First-principles data

Ca4SnSe2S3 (R-3m)
functional: DFT (r2SCAN)
total magnetic moment per formula unit: 0.00 μB

Na2LiBaH4F (I4/mcm, tetragonal)
functional: r2SCAN+rVV10
total magnetic moment per formula unit: 0.00 μB

Sr2MnTeO6 (I4/m)
functional: optPBE-vdW
remark: not the ground state
total magnetic moment per formula unit: 5.0 μB

LiLuSe2 (R-3m, rhombohedral)
functional: hybrid DFT (HSE06)
total magnetic moment per formula unit: 0.00 μB

Li4Rh6PtGe6 (Im-3m, cubic)
functional: DFT (r2SCAN)
total magnetic moment per formula unit: 0.00 μB

WReS3Te (P3m1, trigonal)
functional: DFT (PBE)
total magnetic moment per formula unit: 0.00 μB

HgCr2O4 (I41/amd, tetragonal)
functional: HLE17
total magnetic moment per formula unit: 0.00 μB

CdS2 (Pnnm)
functional: DFT (r2SCAN)
total magnetic moment per formula unit: 0.00 μB